According to HSE06, the vacancy–vacancy complex (v(O)–v(Ge)) in rutile GeO2 [P4_2/mnm, tetragonal] (remark: the host may rearrange around v_Ge–v_O(+1); v_Ge–v_O can rearrange into a lower defect) has an E(1+/1-) - E_VBM of 1.28 eV and an E_CBM - E(1+/1-) of 2.46 eV.
At the HSE06 level, a substitutional aluminum impurity at the zinc site in schafarzikite-type ZnSb2O4 shows an E(1+/0) - E_VBM of 3.49 eV and an E_CBM - E(1+/0) of 0.14 eV.
According to HSE06, a praseodymium vacancy defect in Pr2(HPO3)3·H2O [P2_1/c, monoclinic] (4e site (0.09, 0.21, 0.46)) (remark: 4f levels left out) has an E(1-/3-) - E_VBM of 4.38 eV and an E_CBM - E(1-/3-) of 3.05 eV.
According to r²SCAN with HSE06 band edges, a substitutional aluminum impurity at the germanium site in Ga2MgGeN4 [I-42m, tetragonal] (remark: further charges may be stable) has an E(0/1-) - E_VBM of 0.77 eV and an E_CBM - E(0/1-) of 2.66 eV.
According to r²SCAN with HSE06 band edges, a substitutional magnesium impurity at the copper site in chalcopyrite GaCuS2 (remark: further charges may be stable) has an E(1+/0) - E_VBM of 2.12 eV and an E_CBM - E(1+/0) of 0.03 eV.
According to r²SCAN with HSE06 band edges, interstitial H in MgZnSeS [P3m1] has an E(1+/1-) - E_VBM of 1.92 eV and an E_CBM - E(1+/1-) of 0.94 eV.
According to r²SCAN with HSE06 band edges, silicon on the nitrogen site in sinoite (Si2ON2) (remark: further charges may be stable) has an E(1+/0) - E_VBM of 1.66 eV, an E_CBM - E(1+/0) of 4.95 eV, an E(0/1-) - E_VBM of 3.16 eV and an E_CBM - E(0/1-) of 3.45 eV.
At the DD-RSH-CAM level, a substitutional iron impurity at the zinc site in stannite-type GaZn2CuSe4 shows an E(1+/0) - E_VBM of 0.03 eV and an E_CBM - E(1+/0) of 2.40 eV.
According to r²SCAN with HSE06 band edges, a titanium vacancy defect in Ti2PbO6 [C2/m, monoclinic] has an E(1+/0) - E_VBM of 1.50 eV, an E_CBM - E(1+/0) of 0.73 eV, an E(0/1-) - E_VBM of 1.52 eV, an E_CBM - E(0/1-) of 0.71 eV, an E(1-/2-) - E_VBM of 1.94 eV and an E_CBM - E(1-/2-) of 0.28 eV.
According to DD-RSH-CAM, nitrogen on the aluminum site in 4H-AlN (Wyckoff position 2a (0, 0, 0)) (remark: further charges may be stable) has an E(1-/2-) - E_VBM of 4.32 eV and an E_CBM - E(1-/2-) of 2.01 eV.
At the HSE06 level, a cadmium vacancy defect in CdGeN2 [Pna2_1, orthorhombic] shows an E(1-/2-) - E_VBM of 1.36 eV and an E_CBM - E(1-/2-) of 0.91 eV.
At the HSE06 level, interstitial hydrogen in InGeS3 [P-31m, trigonal] shows an E(1+/1-) - E_VBM of 1.54 eV and an E_CBM - E(1+/1-) of 0.37 eV.
At the HSE06 level, interstitial hydrogen in Rh2ZnSe4 [Fd-3m, cubic] shows an E(1+/0) - E_VBM of 0.92 eV, an E_CBM - E(1+/0) of 0.41 eV, an E(0/1-) - E_VBM of 0.96 eV and an E_CBM - E(0/1-) of 0.37 eV.
According to r²SCAN+rVV10 with HSE06 band edges, an iodine self-interstitial in Tl2Rb3I5 [C2/m, monoclinic] has an E(0/1-) - E_VBM of 1.90 eV and an E_CBM - E(0/1-) of 1.91 eV.
According to r2SCAN, a substitutional hydrogen impurity at the oxygen site in a-SrTiO3 (mean value for the sites sampled) (remark: the same calculation in HSE06 failed its lab check; a learned potential made the glass) has an E(1+/0) - E_VBM of 3.28 eV, an E(0/1-) - E_VBM of 3.57 eV and an E(1+/1-) - E_VBM of 3.43 eV.
At the HSE06 level, a substitutional calcium impurity at the cesium site in β-Cs2I4O11 (4e site (0.12, 0.25, 0.06)) shows an E(1+/1-) - E_VBM of 2.70 eV and an E_CBM - E(1+/1-) of 1.63 eV.